Computed values

At the r²SCAN level, Sr2NiZn7 (P-4m2) shows a wavelength (dip in reflectance) of 500 nm and a reflectance (dip in reflectance) of 62 %.

At the r²SCAN level, GaZn3O4 (I-42m) shows a wavelength (dip in reflectance) of 500 nm and a reflectance (dip in reflectance) of 0.0 %.

According to r²SCAN, TiTa2Sn (P4/mmm) has a wavelength (dip in reflectance) of 510 nm and a reflectance (dip in reflectance) of 51 %.

According to r²SCAN, ZnMg3Ba (P63/mmc) has a wavelength (dip in reflectance) of 740 nm and a reflectance (dip in reflectance) of 58 %.

According to r²SCAN, Ag2YLaAs4 (P4mm) has a wavelength (dip in reflectance) of 430 nm and a reflectance (dip in reflectance) of 40 %.

At the r²SCAN level, YCuAuSi2 (I-4m2) shows a wavelength (dip in reflectance) of 530 nm and a reflectance (dip in reflectance) of 44 %.

At the r²SCAN level, Pu2AsS (R-3m) shows a wavelength (dip in reflectance) of 600 nm and a reflectance (dip in reflectance) of 31 %.

At the r²SCAN level, SnRhCa (Pnma) shows a wavelength (dip in reflectance) of 490 nm and a reflectance (dip in reflectance) of 38 %.

At the r²SCAN level, PbAgLi2 (F-43m) shows a wavelength (dip in reflectance) of 570 nm and a reflectance (dip in reflectance) of 8 %.

According to r²SCAN, SnGa4Mg5 (P4/mmm) has a wavelength (dip in reflectance) of 510 nm and a reflectance (dip in reflectance) of 65 %.

According to r²SCAN, Sn2InAg5 (I4/mmm) has a wavelength (dip in reflectance) of 550 nm and a reflectance (dip in reflectance) of 69 %.

At the r2SCAN+rVV10 level, IrTh2I2 (C2/m) shows a wavelength (dip in reflectance) of 560 nm and a reflectance (dip in reflectance) of 25 %.

At the r²SCAN level, Ti3Sn (Pm-3n) shows a wavelength (dip in reflectance) of 420 nm and a reflectance (dip in reflectance) of 46 %.

According to r²SCAN, NiGe2 (C2/m) has a wavelength (dip in reflectance) of 400 nm and a reflectance (dip in reflectance) of 55 %.

According to r²SCAN, PdRhFeMg (F-43m) has a wavelength (dip in reflectance) of 490 nm and a reflectance (dip in reflectance) of 52 %.

According to r²SCAN, Co2FeW (P4/mmm) has a wavelength (dip in reflectance) of 440 nm and a reflectance (dip in reflectance) of 61 %.

According to r²SCAN, Ir3Y7 (P63mc) has a wavelength (dip in reflectance) of 540 nm and a reflectance (dip in reflectance) of 44 %.

At the r²SCAN level, La6C2NSe3 (C2/m) shows a wavelength (dip in reflectance) of 540 nm and a reflectance (dip in reflectance) of 22 %.

According to r²SCAN, CaLa2Au3 (Cmmm) has a wavelength (dip in reflectance) of 400 nm and a reflectance (dip in reflectance) of 20 %.

According to r²SCAN, LaYAu4 (P4/mmm) has a wavelength (dip in reflectance) of 540 nm and a reflectance (dip in reflectance) of 42 %.

At the r²SCAN level, AlCu3Ca2Si4 (P-4m2) shows a wavelength (dip in reflectance) of 710 nm and a reflectance (dip in reflectance) of 39 %.